{"compound": "I41/a ZrGeO4(001) on Pn-3m SiC2N4(100)", "method": "r2SCAN+rVV10", "work of separation [J/m²]": 1.05, "shortest distance across [Å]": 1.69, "interface dipole [eV]": -1.36}
{"compound": "interface between Na (110) and Ti-terminated Ti5Si3 (0001)", "method": "r2SCAN+rVV10", "work of separation [J/m²]": 1.06, "work of adhesion (at most twice the metal's surface energy) [J/m²]": 0.53, "contact angle [degrees]": 0, "spacing [Å]": 2.12}
{"compound": "P42/mnm MgF2(100) on P4/nmm LaSF(001)", "method": "r2SCAN+rVV10", "work of separation [J/m²]": 0.543, "shortest distance across [Å]": 2.39, "interface dipole [eV]": 0.236}
{"compound": "I-4 Ti3Ge(100) on Cmcm ZrSi2(010)", "method": "r2SCAN+rVV10", "work of separation [J/m²]": 3.98, "shortest distance across [Å]": 2.49, "contact potential [eV]": -1.55}